First-principles data

crystal; symmetry; case; functional; remark; result
2H-MoS2; P63/mmc; C on S's site next to W on Mo's site; HSE06 hybrid DFT; at or just beyond a band edge in HSE06; "transition level above valence band (-1/-2) 1.44 eV; transition level below conduction band (-1/-2) 0.00 eV"
Sr2Sc2O5; Pbam; -; r2SCAN meta-GGA; -; bulk modulus 105 GPa
Fr2KCrCl6; Fm-3m; -; r2SCAN+U+rVV10; -; sizes of spin moments (with spin-orbit coupling, Cr) 2.73 μB
rubidium nickel chloride Rb2NiCl5; I4mm; -; r2SCAN+U+rVV10 shifted to the HSE06 gap; -; "refractive index at 589 nm (across c) 1.79; refractive index at 589 nm (along c) 1.13"
6H-carborundum; P63mc; 600 K; r2SCAN meta-GGA; -; "frequency below which heat is carried (50%) 199 cm-1; frequency below which heat is carried (90%) 396 cm-1"
La6Pt2Sn; Immm; -; r2SCAN meta-GGA; -; states at Fermi level with spin-orbit coupling 0.95 per eV per atom
BaMnO2At; Cmcm; -; r2SCAN+U+rVV10; -; "hole mass (along a) 0.59 m_e; hole mass (along c) 0.77 m_e; hole mass (along b) 12 m_e"
intermetallic La6CoRu2Au; R3; -; r2SCAN meta-GGA; -; "width of hyperbolic range 0.00 eV; mean interband ε2 from 800 to 2500 nm 37"
normal spinel Mg2TiO4; Fd-3m; Mg vacancy; r2SCAN with HSE06 band edges; -; emission width at 300 K (electron capture at charge -1) 0.70 eV
intermetallic NbFe2; I4/mmm; -; PBEsol+SOC; -; "density of states within about 0.2 eV of the Fermi level 0.648 states/eV per atom; largest spin moment on one atom 1.986 μB; largest orbital moment on one atom, in size 0.047 μB"
LiMnO4 (lithium permanganate); Cmcm; -; r2SCAN meta-GGA; -; "energy above hull 146 meV/atom; cohesive energy 4.20 eV/atom; density 2.93 g/cm³"
intermetallic Pa2CuAu3; Fmmm; neutral copper monovacancy (V_Cu), Cu-rich growth conditions; r2SCAN meta-GGA; -; defect formation energy 1.16 eV
sodium thulium indium selenide Na3Tm2InSe6; C2/m; sodium monovacancy (V_Na), Wyckoff site 4g, x = 0, y = 0.33, z = 0; DD-RSH-CAM; "further charges may be stable; 4f levels left out"; "transition level above valence band (+1/-1) 0.44 eV; transition level below conduction band (+1/-1) 2.23 eV"
Cu2O3 (copper sesquioxide); Fdd2; -; r2SCAN meta-GGA; -; "bulk over shear modulus 2.13; longitudinal sound speed 5.70 km/s; transverse sound speed 3.06 km/s; mean sound speed 3.42 km/s; Debye temperature 476 K; minimum lattice thermal conductivity 1.4 W/(m K)"
CoP2 (cobalt diphosphide); P21/c; -; HSE06 + SOC; -; "undoped Seebeck coefficient (600 K) 191 μV/K; undoped Seebeck coefficient (900 K) 125 μV/K"
SiP (silicon monophosphide); I4/m; -; r2SCAN meta-GGA; -; bulk modulus 40 GPa
intermetallic Ba8Rh2Au3; C2/m; -; r2SCAN meta-GGA; -; net spin moment (with spin-orbit coupling) 0.43 μB per formula unit
cobalt iron indium oxide CoFe3In4O12; P21/m; -; r2SCAN+U; -; "shear modulus 74 GPa; Young's modulus 197 GPa"
Ag3SbO4; P4122; -; r2SCAN meta-GGA; has imaginary modes; most imaginary phonon frequency -23 cm-1
BaB2H6; R3m; -; HSE06 hybrid DFT; -; "computed least direct gap 5.10 eV; computed band gap with spin-orbit coupling 4.77 eV"
ZnGePAs; R3m; -; PET-OMat-S (machine-learned potential); -; lowest optical phonon at the zone centre (negative if imaginary) 63.42 cm⁻¹
Pm-3m MgPd(110) on P63/mmc MoS2(0001); -; -; r2SCAN+rVV10 with HSE06 band edges; this method failed a lab check: a barrier's change between two metals on one substrate; "electron barrier 0.53 eV; hole barrier 0.92 eV"
LiTiSi2O6; C2/c; neutral oxygen monovacancy (V_O), O-rich growth conditions; r2SCAN meta-GGA; -; defect formation energy 5.72 eV
MnZr(AsO4)2; I-4m2; -; HSE06 hybrid DFT; -; computed band gap 4.28 eV
Ag2TaSbO6; Pbca; -; r2SCAN+rVV10; -; "density 8.05 g/cm³; cohesive energy 5.16 eV/atom"
intermetallic EuRuSn3; Pm-3n; -; r2SCAN meta-GGA; -; volume 23.4 Å³/atom
X1-lanthanum monosilicate; -; -; r2SCAN meta-GGA; -; volume 14.7 Å³/atom
LaAlGe (lanthanum aluminum germanide); P-6m2; -; r2SCAN meta-GGA; -; "wavelength (dip in reflectance) 520 nm; reflectance (dip in reflectance) 39 %"
TiNbGe2Sb2; P4mm; -; r2SCAN meta-GGA; -; "unscreened plasma energy of free electrons 2.92 eV; least unscreened plasma energy over polarisations 1.52 eV; lowest plasmon 18.31 eV; sunlight absorbed by an opaque piece 49 %; daylight through a 10 nm film 15 %; width of hyperbolic range 0.05 eV"
silver copper zirconium sulfide AgCuZrS3; Pnma; -; r2SCAN meta-GGA; -; "energy above hull 5 meV/atom; cohesive energy 4.55 eV/atom; density 4.92 g/cm³"
C10H5F4MnO2; P-1; -; r2SCAN+rVV10; -; "nearest neighbours (H–C) 1.08 Å; nearest neighbours (C–O) 1.15 Å; nearest neighbours (C–C) 1.31 Å; nearest neighbours (C–F) 1.33 Å; nearest neighbours (Mn–C) 1.77 Å"
intermetallic CaZnAl2; Cmcm; -; r2SCAN meta-GGA; -; resistivity times mean free path along worst axis 44.9 ×10⁻¹⁶ Ω m²